| Compound | Symmetry | Case | Method | Remark | Result | experiment |
|---|---|---|---|---|---|---|
| Mg₅Pd₄In | P4/mmm, No. 123 | - | r2SCAN meta-GGA | - | ρλ along the worst axis 13.4 ×10⁻¹⁶ Ω m² | - |
| C30H26Cu3N4O10 | P-1 | (11-1) surface, ending in H (out of C2H2) over COH3 (out of C2O3H4), H, CO2H (out of C2O3H4), 2 C, O, CuH, H, C2H (out of C2H2) and C3NH | r2SCAN+rVV10 | - | Cu magnetic moment (topmost sites, within atomic spheres) 0.63 μB | - |
| F-43m HoNiSb(110) with a Cmc2₁ HfGeTe₄(010) overlayer | - | - | r2SCAN+rVV10 with HSE06 band edges | 4f levels left out | valence-band offset (HfGeTe₄ minus HoNiSb) 0.08 eV; conduction-band offset (HfGeTe₄ minus HoNiSb) 0.32 eV | - |
| CsAsCl₆ | C2/c, No. 15 | - | r2SCAN+rVV10 | - | V/N 27.4 Å^3/atom | - |
| Cs₂Au₂Se₃ | C2/c, No. 15 | - | r2SCAN and r2SCAN+rVV10 | - | ω_LO,max 247 cm^-1 | - |
| ordered In₀.₅Al₂.₅N₂As | R3, No. 146 | - | DFT (PBEsol) | - | V/N 15.8 Å^3/atom | - |
| HfP2O7 | P21/c | - | r2SCAN meta-GGA | - | hull distance 0.0 meV atom⁻¹; cohesion energy 6.19 eV/atom; crystal density 3.96 g/cm³; energy of formation including the spin-orbit interaction -2.885 eV/atom | HfP2O7 (Pa-3): density = 4.278 g/cm³ (X-ray) |
| Cs₂RbCeCl₆ | Fm-3m, No. 225 | - | HSE06 hybrid DFT | - | max. abs. magnetic moment per Ce atom (within atomic spheres) 0.98 μB | - |
| NbMn₄Cd | F-43m, No. 216 | - | MACE-MPA-0 (machine-learned potential) | - | lowest optical phonon frequency at Γ (imaginary shown as negative) 63.49 cm^-1 | - |
| Ag₃(PF₆)F₂ | C222, No. 21 | n-type carriers | r2SCAN+SOC | - | Seebeck coefficient at 300 K and a carrier concentration of 1e+18 cm⁻³ -465 μV/K; Seebeck coefficient at 300 K and a carrier concentration of 1e+19 cm⁻³ -270 μV/K; Seebeck coefficient at 300 K and a carrier concentration of 1e+20 cm⁻³ -104 μV/K; Seebeck coefficient at 300 K and a carrier concentration of 1e+21 cm⁻³ -23 μV/K | - |
| MnPd5 | Amm2 | +0.75% uniaxial strain along [100] | DFT (PBEsol) | - | density of states within about 0.4 eV of the Fermi energy 1.288 states/eV per atom; strain-induced change in total energy 0.494 meV atom⁻¹; applied uniaxial stress (σ > 0 for tension) 1.461 GPa | - |
| TiW₅ | Cmmm, No. 65 | - | r2SCAN+D4 | - | V/N 15.7 Å^3/atom | - |